According to r²SCAN with HSE06's shift, amorphous 35.1B$_{2}$O$_{3}$-27MgO-18.9CaO-18.9ZrO$_{2}$ (mol%) (remark: a learned potential made the glass) has a theoretical Tauc gap of 5.737 eV and an index of refraction at 633 nm of 1.714. According to DFT (PBEsol), Al$_{2}$MoTi$_{3}$ (space group P$\bar{3}$m1, trigonal) has a theoretical band gap of 0.0 eV. According to DFT (r2SCAN), Hf$_{8}$C$_{5}$N$_{3}$ (space group R$\bar{3}$m, rhombohedral) has a single-crystal elastic constant C11 of 530 GPa, a single-crystal elastic constant C12 of 121 GPa, a single-crystal elastic constant C13 of 129 GPa, a single-crystal elastic constant C33 of 517 GPa, a single-crystal elastic constant C44 of 209 GPa and a single-crystal elastic constant C14 of -9.0 GPa. At the hybrid DFT (HSE06) level, cobalt(III) oxide (space group Pbca, orthorhombic) shows a theoretical band gap of 3.6 eV. In the lab, Co2O3 (phase not stated) shows a band gap of 1.8 eV (approximate value).